DFT results

r2SCAN predicts that monoclinic As₂Mg₂PSbSi₂ (C2, No. 5) (at the lattice parameters of Cd₂Si₂SbPAs₂) has a mean NN distance of 2.409 angstrom and a ⟨dNN⟩ (Mg site, 4-fold coordination) of 2.664 angstrom.